SrCa₂Al [P4/mmm, no. 123] by r2SCAN -> cohesive energy 2.47 eV/atom, density 2.19 g/cm³
Nd₄RhBr₅ [C2/m, no. 12] by HSE06 (remark: 4f levels left out) -> computed band gap 0.00 eV